DFT results

According to PET-OMAD-S+D3(BJ) (machine-learned potential), ordered In<sub>0.5</sub>Ga<sub>0.5</sub>N (space group P-4m2, no. 115) has a conventional cell volume (4 atoms) of 52.39 Å³.